First-principles data

* BAs–BP alloy (15% BP) doped with Be to 10^18.82 cm⁻³ and grown at 900 °C at anion share 0.33: HSE (25% exact exchange, 33% in cubic BN) defect energies in mass action (remark: in holes, at the solubility limit) common logarithm of the doping limit per cubic centimetre 18.96